Simulation summary

Cu4CdZnSn2S8 in P-42m, No. 111, H interstitial; HSE06 (remark: further charges may be stable); transition level above valence band (+1/-1) 1.09 eV; transition level below conduction band (+1/-1) 0.04 eV
GaAl3As4 in P-43m, No. 215, Mg incorporated on the Al sublattice; r²SCAN with HSE06 band edges; transition level above valence band (0/-1) 0.07 eV; transition level below conduction band (0/-1) 1.82 eV
C22H14 in P2_1, No. 4, Al incorporated on the C sublattice, crystallographic site 2a located at 0.45, 0.62, 0.85; HSE06; transition level above valence band (+1/0) 0.02 eV; transition level below conduction band (+1/0) 2.94 eV; transition level above valence band (0/-1) 2.01 eV; transition level below conduction band (0/-1) 0.95 eV
wurtzite GaN in P6_3mc, No. 186, antisite Ga on the N sublattice; HSE06 (remark: further charges may be stable); transition level above valence band (+1/0) 2.15 eV; transition level below conduction band (+1/0) 1.05 eV; transition level above valence band (0/-1) 2.47 eV; transition level below conduction band (0/-1) 0.73 eV
La3Cu3Sb4 in I-43d, interstitial Sb; r²SCAN with HSE06 band edges; transition level above valence band (+1/0) 0.53 eV; transition level below conduction band (+1/0) 0.01 eV
Ag7PS6 in P2_13, No. 198, N incorporated on the S sublattice, 12b site (0.11, 0.62, 0.12); r²SCAN with HSE06 band edges; transition level above valence band (0/-1) 0.12 eV; transition level below conduction band (0/-1) 1.85 eV
Tb3WO6(BO3) in P6_3, No. 173, O monovacancy, direct coordinates 0.2 0.73 0.67, Wyckoff symbol 6c; DD-RSH-CAM (remark: further charges may be stable; 4f levels left out); transition level above valence band (+2/+1) 4.41 eV; transition level below conduction band (+2/+1) 1.77 eV; transition level above valence band (+1/0) 4.63 eV; transition level below conduction band (+1/0) 1.56 eV
alpha-SnO, complex of an O monovacancy and an O monovacancy; r2SCAN; transition level above valence band (+2/0) 0.04 eV
melt-quenched amorphous Si33.33O66.67 (at.%), F incorporated on the O site, averaged over sites; r2SCAN (remark: the same calculation in HSE06 failed its lab check; a learned potential made the glass); transition level above valence band (+1/0) 3.79 eV; transition level above valence band (0/-1) 4.26 eV; transition level above valence band (+1/-1) 4.03 eV
β-Si3N4, complex of a H interstitial and an O interstitial; HSE06 (remark: the host may rearrange around H_i–O_i(-1)); transition level above valence band (+1/-1) 1.23 eV; transition level below conduction band (+1/-1) 4.54 eV; transition level above valence band (-1/-3) 5.11 eV; transition level below conduction band (-1/-3) 0.67 eV
BaHfF6 in Cmme, interstitial Hf; r²SCAN with HSE06 band edges (remark: further charges may be stable); transition level above valence band (+4/+3) 5.62 eV; transition level below conduction band (+4/+3) 3.91 eV; transition level above valence band (+3/+2) 6.60 eV; transition level below conduction band (+3/+2) 2.93 eV; transition level above valence band (+2/+1) 7.13 eV; transition level below conduction band (+2/+1) 2.40 eV
Te2Se in P6_3mc, No. 186, Se monovacancy; r²SCAN+rVV10 with HSE06 band edges (remark: further charges may be stable); transition level above valence band (+2/0) 0.60 eV; transition level below conduction band (+2/0) 0.21 eV
AgGaTeSe in Cc, No. 9, F incorporated on the Se sublattice; HSE06; transition level above valence band (+1/-1) 0.91 eV; transition level below conduction band (+1/-1) 0.38 eV
YAP (YAlO3), Al monovacancy; r²SCAN with HSE06 band edges; transition level above valence band (-2/-3) 1.84 eV; transition level below conduction band (-2/-3) 5.52 eV
wurtzite-stannite Cu2ZnSnS4, F incorporated on the S sublattice, crystallographic site 2a located at 0, 0.32, 0.87; r²SCAN with HSE06 band edges (remark: further charges may be stable); transition level above valence band (+1/-1) 0.76 eV; transition level below conduction band (+1/-1) 0.46 eV
AgCdInSe3 in Cm, No. 8, Sn incorporated on the In sublattice; r²SCAN+rVV10 with HSE06 band edges; transition level above valence band (+1/0) 0.73 eV; transition level below conduction band (+1/0) 0.01 eV
Mg4P6N12S in I-43m, No. 217, Li incorporated on the Mg sublattice; r²SCAN with HSE06 band edges (remark: further charges may be stable); transition level above valence band (0/-1) 1.47 eV; transition level below conduction band (0/-1) 4.88 eV
2H β-GaSe, P incorporated on the Se sublattice; r²SCAN+rVV10 with HSE06 band edges; transition level above valence band (0/-1) 0.06 eV; transition level below conduction band (0/-1) 1.82 eV
A-La2O3, complex of N incorporated on the O sublattice and Zr incorporated on the La sublattice; r2SCAN (remark: the host may rearrange around N_O–Zr_La(+5); N_O–Zr_La(+5) may not be converged); transition level above valence band (+5/+3) 0.79 eV
Sr6Sc2Al4O15 in C2, No. 5, Li incorporated on the Sr sublattice, direct coordinates 0.17 0.53 0.5, Wyckoff symbol 4c; DD-RSH-CAM; transition level above valence band (+1/0) 1.93 eV; transition level below conduction band (+1/0) 5.53 eV; transition level above valence band (0/-1) 2.20 eV; transition level below conduction band (0/-1) 5.25 eV
SrSbS2F in P-1, Sr on Sb's site, site 2i at 0.27 0.6 0.63; r²SCAN+rVV10 with HSE06 band edges; transition level above valence band (+1/-1) 1.26 eV; transition level below conduction band (+1/-1) 0.80 eV
Ag2CdSnSe3S in Cm, No. 8, In incorporated on the Cd sublattice; r²SCAN+rVV10 with HSE06 band edges; transition level above valence band (+1/0) 0.81 eV; transition level below conduction band (+1/0) 0.01 eV
Cd2SnSiP4 in I-4, No. 82, P monovacancy; HSE06 (remark: further charges may be stable); transition level above valence band (+3/+1) 0.01 eV; transition level below conduction band (+3/+1) 1.94 eV; transition level above valence band (+1/0) 1.00 eV; transition level below conduction band (+1/0) 0.95 eV; transition level above valence band (0/-1) 1.27 eV; transition level below conduction band (0/-1) 0.69 eV
polar orthorhombic HfO2 in Pca2_1, No. 29, complex of a Hf monovacancy and a H interstitial; PBE0 (remark: the host may rearrange around v_Hf–H_i(0)); transition level above valence band (0/-1) 2.00 eV
cubic Y2O3 in Ia-3, No. 206, Sb incorporated on the Y sublattice, crystallographic site 8a located at 0, 0, 0; r²SCAN with HSE06 band edges; transition level above valence band (+2/0) 3.17 eV; transition level below conduction band (+2/0) 2.48 eV; transition level above valence band (0/-2) 4.59 eV; transition level below conduction band (0/-2) 1.07 eV
Ag2AlBSe4 in I-4, No. 82, Al monovacancy; r²SCAN with HSE06 band edges (remark: further charges may be stable); transition level above valence band (+2/+1) 0.40 eV; transition level below conduction band (+2/+1) 1.97 eV
RbAg3S2 in C2/m, No. 12, Dy incorporated on the Ag sublattice, Wyckoff site 4i, x = 0.4, y = 0, z = 0.35; DD-RSH-CAM (remark: further charges may be stable; 4f levels left out); transition level above valence band (+2/+1) 1.47 eV; transition level below conduction band (+2/+1) 0.08 eV; transition level above valence band (+1/0) 1.53 eV; transition level below conduction band (+1/0) 0.02 eV
InAl3P4 in P-43m, No. 215, antisite P on the In sublattice; DD-RSH-CAM; transition level above valence band (+2/+1) 1.42 eV; transition level below conduction band (+2/+1) 1.14 eV; transition level above valence band (+1/0) 1.75 eV; transition level below conduction band (+1/0) 0.81 eV; transition level above valence band (0/-1) 2.27 eV; transition level below conduction band (0/-1) 0.29 eV
HfSnO4 in Cmmm, No. 65, Mn incorporated on the Hf sublattice; HSE06; transition level above valence band (0/-1) 2.01 eV; transition level below conduction band (0/-1) 2.10 eV; transition level above valence band (-1/-2) 2.98 eV; transition level below conduction band (-1/-2) 1.14 eV
sapphire (Al2O3), complex of Ge incorporated on the Al sublattice and La incorporated on the Al sublattice; r2SCAN; transition level above valence band (+3/+2) -0.49 eV; transition level above valence band (+2/+1) -0.10 eV; transition level above valence band (+1/-1) 4.83 eV
amorphous Nb2O5, Sc on Nb's site, mean over sites; HSE06 (remark: this method failed its lab check; a learned potential made the glass); transition level above valence band (0/-1) 2.42 eV; transition level below conduction band (0/-1) 1.89 eV; transition level above valence band (-1/-2) 1.14 eV; transition level below conduction band (-1/-2) 3.17 eV; transition level above valence band (0/-2) 1.78 eV; transition level below conduction band (0/-2) 2.53 eV
Ba2Al2O5 in Imma, No. 74, O monovacancy; HSE06 (remark: further charges may be stable; The perfect crystal gains by a distortion that a defect or a carrier set off in another calculation, so it is probably unstable at 0 K, and these numbers are for the undistorted form; From another starting structure this defect rearranged the whole cell, so a lower form exists, its energies are upper limits, and its levels may be wrong); transition level above valence band (+2/+1) 1.83 eV; transition level below conduction band (+2/+1) 2.33 eV; transition level above valence band (+1/0) 2.20 eV; transition level below conduction band (+1/0) 1.96 eV